First-principles data

## Cu2CdGeSe3S (Cm), electrons
r2SCAN+SOC results
remark: The undoped crystal's own electrons and holes change the coefficient by 10 μV/K or more up to 10¹⁸ per cm³ at 600 K and up to 10¹⁹ at 900 K, and the second set's often at heavier doping and lower temperature too. Those values hang on the gap, and on giving electrons and holes the same relaxation time. r2SCAN usually makes a gap too narrow. HSE06 gives these bands a gap of 0.97 eV
Seebeck coefficient at 300 K (doping 1e+18 per cm³): -170 μV/K
Seebeck coefficient at 300 K (doping 1e+19 per cm³): -60 μV/K
Seebeck coefficient at 300 K (doping 1e+20 per cm³): -40 μV/K

## Cu4InGa (F-43m)
r²SCAN results
states at the Fermi level: 0.23 per eV per atom

## DyAsSe (Pnma), calculated at 600 K
r²SCAN results
remark: metallic, and in good metals electrons carry most of the heat; the lattice part leaves out scattering by electrons, so may be too high
lattice thermal conductivity: 2.8 W/(m K)
isotopically pure lattice thermal conductivity: 2.8 W/(m K)
lattice thermal conductivity in 100 nm grains: 2.4 W/(m K)
lattice thermal diffusivity: 1.5 mm²/s
isochoric heat capacity: 1.85 MJ/(m³ K)
heat capacity weighted anharmonic linewidth percent of frequency: 1.7

## BaIn₃ (P6₃/mmc)
r²SCAN results
width of hyperbolic range: 0.00 eV
mean interband ε2 from 800 to 2500 nm: 36